First-principles data

crystal & symmetry & case & method & result \\
\hline
Chevrel phase CaMo$_{6}$S$_{8}$ & - & (01$\bar{1}$2) surface plane, half a plane of S termination above Mo & r2SCAN meta-GGA & outer atoms move out from slab middle (S) 0.06 Å \\
SrMnSb$_{2}$ (strontium manganese antimonide) & P4/nmm, #129 & (100) surface plane, SrMnSb$_{2}$ termination above SrMnSb$_{2}$ & r²SCAN+rVV10 & outer atoms move out from slab middle (Sr) -0.09 Å; outer atoms move out from slab middle (Mn) -0.38 Å; outer atoms move out from slab middle (Sb) 0.09 Å \\
Sc$_{4}$GeSe$_{3}$ & I4/mmm, #139 & (100) surface plane, Sc$_{4}$GeSe$_{3}$ termination above Sc$_{4}$GeSe$_{3}$ & r2SCAN meta-GGA & outer atoms move out from slab middle (Ge) 0.16 Å; outer atoms move out from slab middle (Se) 0.13 Å \\
Ti$_{2}$Pt$_{2}$GaSb (titanium platinum gallium antimonide) & I$\bar{4}$2d, #122 & (101) surface plane, half a plane of Pt termination above TiSb, Pt and TiGa & r2SCAN meta-GGA & outer atoms move out from slab middle (Pt) -0.29 Å \\
Na3As-type Na$_{3}$P & - & (10$\bar{1}$0) surface plane, half a plane of Na termination above Na$_{2}$P & r2SCAN meta-GGA & outer atoms move out from slab middle (Na) -0.06 Å \\
monoclinic LaTaO$_{4}$ & - & (001) surface plane, O termination above La & r2SCAN meta-GGA & outer atoms move out from slab middle (O) -0.03 Å \\
hexagonal Li$_{3}$P & - & (10$\bar{1}$1) surface plane, Li termination above 2 Li & r2SCAN meta-GGA & outer atoms move out from slab middle (Li) -0.35 Å \\
Ru$_{2}$Si (ruthenium silicide) & Pnma, #62 & (100) surface plane, Si termination above Ru & r2SCAN meta-GGA & outer atoms move out from slab middle (Si) -0.29 Å \\
orthorhombic YInO$_{3}$ & - & (001) surface plane, 2 O termination above O & r2SCAN meta-GGA & outer atoms move out from slab middle (O) -0.26 Å \\
CsMnI$_{3}$ (cesium manganese iodide) & P6$_{3}$/mmc, #194 & (11$\bar{2}$0) surface plane, half a plane of CsMnI termination above 2 I & r²SCAN+U+rVV10 & outer atoms move out from slab middle (Cs) -0.37 Å; outer atoms move out from slab middle (Mn) -0.70 Å; outer atoms move out from slab middle (I) 0.80 Å \\
Sr$_{3}$Cd$_{8}$Ge$_{4}$ (strontium cadmium germanide) & I4/mmm, #139 & (116) surface plane, CdGe$_{2}$ termination above Sr$_{3}$Cd$_{6}$ & r2SCAN meta-GGA & outer atoms move out from slab middle (Cd) -0.23 Å \\
LuCuSi (lutetium copper silicide) & P6$_{3}$/mmc, #194 & (0001) surface plane, half a plane of Lu termination above CuSi & r2SCAN meta-GGA & outer atoms move out from slab middle (Lu) -0.31 Å \\
LiB$_{6}$C & Amm2, #38 & (010) surface plane, Li termination above 2 B & r2SCAN meta-GGA & outer atoms move out from slab middle (Li) 0.16 Å \\
CaSi$_{2}$B$_{2}$O$_{8}$ & P$\bar{1}$, #2 & (001) surface plane, O termination above O and O & r2SCAN meta-GGA & outer atoms move out from slab middle (O) -0.14 Å \\
ScAu$_{4}$ intermetallic & I4/m, #87 & (101) surface plane, Au termination above Au and Sc & r2SCAN meta-GGA & outer atoms move out from slab middle (Au) -0.08 Å \\
Bi & C2/m, #12 & (100) surface plane, Bi termination above Bi & r²SCAN+rVV10 & outer atoms move out from slab middle (Bi) -0.19 Å \\